Simulation summary

CuMoO$_4$ (space group P$\bar{1}$, No. 2) was studied in HSE06, where its calculated smallest direct band-gap energy E$_g$,dir equals 3.73 eV.
C14H8Cl2CuO4 (space group P21/c) was studied in r2SCAN+rVV10, where its calculated smallest direct band-gap energy E$_g$,dir equals 1.55 eV.
ordered PbZr$_{0.5}$Ti$_{0.5}$O$_3$ (space group Cm, No. 8) was studied in GW (G0W0 from r2SCAN), where its calculated smallest direct band-gap energy E$_g$,dir equals 4.36 eV, its Z factor at the valence band edge equals 0.77, its Z factor at the conduction band edge equals 0.78, its calculated energy gap including spin-orbit interaction equals 4.15 eV and its calculated SOC-corrected minimum direct gap equals 4.15 eV.
Within HSE06, CaBi$_6$V$_4$O$_{20}$ (space group P$\bar{1}$, No. 2) is found to have a calculated smallest direct band-gap energy E$_g$,dir of 4.09 eV, a calculated energy gap including spin-orbit interaction of 3.77 eV and a calculated SOC-corrected minimum direct gap of 3.83 eV.
ordered Sr$_{0.5}$Ca$_{0.5}$O (space group Pnma, No. 62) was studied in HSE06, where its calculated smallest direct band-gap energy E$_g$,dir equals 4.58 eV and its calculated energy gap including spin-orbit interaction equals 4.57 eV.
Ca3Al3SbSi2O14 (space group P321) was studied in HSE06, where its calculated smallest direct band-gap energy E$_g$,dir equals 6.12 eV, its calculated energy gap including spin-orbit interaction equals 5.99 eV and its calculated SOC-corrected minimum direct gap equals 6.12 eV.
Na$_2$AgUSe$_4$ (space group P2/m, No. 10) was studied in HSE06, where its calculated smallest direct band-gap energy E$_g$,dir equals 0.49 eV.
MgV4O10 (space group P-1) was studied in HSE06, where its calculated smallest direct band-gap energy E$_g$,dir equals 2.75 eV, its D$_{calc}$ equals 3.52 g/cm³ and its energy relative to competing phases equals 21 meV/atom.